DFT results

TiGdNaO4 (space group No. 113) | DFT (r2SCAN) | formation energy -3.2 eV per atom
Al2ZnLaGe (space group No. 107) | DFT (r2SCAN) | formation energy -0.5 eV per atom
Co2IrNi3W2 (space group No. 6) | RPA@r2SCAN (remark: doubtful: it includes the strain energy of another functional's geometry) | formation energy 0.0 eV per atom
Pd3WTi2Ge3 (space group No. 38) | r2SCAN+SOC | formation energy -0.4 eV per atom
PtBa6As2 (space group No. 12) | r2SCAN+rVV10 | formation energy -0.9 eV per atom
CsKLi2Te2 (space group P-3m1) | DFT-PBEsol | formation energy -1.0 eV per atom
Rh3ZrB (space group No. 221) | DFT (r2SCAN) | formation energy -0.8 eV per atom
AuBa2O3 (space group No. 71) | MACE-MPA-0 (machine-learned potential) | formation energy -1.9 eV per atom
CdLi2GeTe4 (space group No. 121) | GAM | formation energy -0.4 eV per atom
Na2Li2HfO4 (space group C2/m) | DFT (r2SCAN) | formation energy -2.6 eV per atom
AgPt2 (space group No. 164) | optB86b-vdW | formation energy 0.0 eV per atom
In3ScY2 (space group No. 123) | DFT (r2SCAN) | formation energy -0.6 eV per atom
Sn2AgK6 (space group No. 166) | DFT (r2SCAN) | formation energy -0.2 eV per atom
Hf5In (space group P4/mmm) | PET-MAD-S 1.6 (machine-learned potential) | formation energy 0.0 eV per atom
Zr2TiN (space group Immm) | mBEEF | formation energy -1.0 eV per atom
tantalum dioxide fluoride (space group No. 74) | DFT (r2SCAN) | formation energy -3.2 eV per atom
InLiNa2Br2Cl4 (space group No. 1) | r2SCAN+D3(BJ)-ATM | formation energy -1.8 eV per atom
AlZn3Zr2 (space group No. 194) | DFT (r2SCAN) | formation energy -0.4 eV per atom
Zr4AuAs (space group P4/mcc) | SevenNet-0 (machine-learned potential) | formation energy -0.6 eV per atom
RuGaO4 (space group No. 113) | DFT (r2SCAN) | formation energy -1.5 eV per atom
CsBrF2 (space group Pnnm) | DFT (r2SCAN) | formation energy -1.9 eV per atom
Al6Ga2GdLa (space group No. 38) | DFT-PBEsol | formation energy -0.4 eV per atom
CuB0.625In0.375Se2 (space group No. 122), random solid solution | DFT (r2SCAN) | formation energy -0.3 eV per atom
Al2NiY (space group No. 63) | DFT (LDA) | formation energy -0.7 eV per atom
BiLaLi2Se4 (space group No. 10) | PET-OMat-S (machine-learned potential) | formation energy -1.2 eV per atom
Cu3NiSr2 (space group No. 69) | DFT (r2SCAN) | formation energy 0.0 eV per atom
Pd5NiSi3 (space group No. 119) | PET-OMat-S (machine-learned potential) | formation energy -0.6 eV per atom
Ca5As8 (space group C2/m) | DFT-PBEsol | formation energy -0.8 eV per atom
Th8O (space group Fm-3m) | DFT (r2SCAN) | formation energy -0.6 eV per atom
Cr2Na2SiS6 (space group No. 12) | DFT (r2SCAN) | formation energy -1.1 eV per atom
OsK2CsO4 (space group No. 119) | DFT (r2SCAN) | formation energy -1.5 eV per atom
Ga8S8TeSe3 (space group No. 25) | DFT (r2SCAN) | formation energy -0.8 eV per atom